When monoclinic Ag₂Au₂SnPbO₄ in C2, No. 5 is calculated with r2SCAN (remark: doubtful), the average electronic part of the relative permittivity is 7.762 and the long-wavelength index of refraction (isotropic average) is 2.786.
When trigonal KRhSe₂ in P3̄m1, No. 164 is calculated with EV93 (remark: doubtful), the average electronic part of the relative permittivity is 10.28 and the long-wavelength index of refraction (isotropic average) is 3.207.
When monoclinic Ba₃SrAsSbBr₂ in Pm, No. 6 is calculated with PBEsol (remark: doubtful), the average electronic part of the relative permittivity is 6.808 and the long-wavelength index of refraction (isotropic average) is 2.609.
When Y4Se3O4 in Amm2 is calculated with PBEsol (remark: doubtful), the average electronic part of the relative permittivity is 12.00 and the long-wavelength index of refraction (isotropic average) is 3.464.